V2MoN3 [R32, #155], on the lattice of Ta2MoN3 | HSE (remark: without LO-TO splitting) | top zone-centre optical mode 507 cm-1